* HfZrMoAu intermetallic [#216]: r2SCAN+rVV10 formation energy from the elements -0.28 eV atom⁻¹
* MnUSe3 [Cmcm]: HSE06 calculated E<sub>g</sub>^dir 1.47 eV
* chalcopyrite copper aluminum diselenide, antisite Se on the Al sublattice (SeAl), in the growth that favours it most: r2SCAN with HSE06 band edges defect formation energy at the valence band maximum (q = -1) 2.73 eV, defect formation energy at the valence band maximum (q = -2) 4.38 eV, defect formation energy at the valence band maximum (q = -3) 6.60 eV
* PtCu<sub>3</sub>Au<sub>4</sub> intermetallic [#12]: r2SCAN interband imaginary permittivity ε″ at 3 eV 8.0, interband imaginary permittivity ε″ at 5 eV 5.0
* magnesium iron chromium oxide MgFe<sub>3</sub>Cr<sub>8</sub>O<sub>16</sub> [#115]: r2SCAN+U and HSE06 elastic tensor component C<sub>11</sub> 296 GPa, elastic tensor component C<sub>12</sub> 113 GPa, elastic tensor component C<sub>13</sub> 158 GPa, elastic tensor component C<sub>33</sub> 281 GPa, elastic tensor component C<sub>44</sub> 90.6 GPa, elastic tensor component C<sub>66</sub> 39.4 GPa
* tetragonal Zr<sub>3</sub>GeO<sub>8</sub>(101) covered by MAX-phase Ti<sub>2</sub>GaN(0001): r2SCAN+rVV10 shortest interatomic distance across the interface 1.97 Å, interface dipole (ID) 2.44 eV
* rubidium platinum sulfide Rb<sub>2</sub>PtS<sub>2</sub> [#71]: r2SCAN+rVV10 rigidity modulus 21.7 GPa, Young's modulus E 55.3 GPa, Poisson ratio 0.28, density ρ 5.54 g/cm^3, B 39.0 GPa, universal anisotropy factor A<sub>U</sub> 1.4
* Pb<sub>4</sub>Sn<sub>3</sub>S<sub>6</sub>Se [#8], +2% uniaxial strain along [010], other dimensions held: HSE06 (remark: doubtful: a control may not isolate what it is meant to, or may not be quite as described) minimum first-shell distance around Pb 2.804 Å, first-shell Pb bond distance (max.) 3.214 Å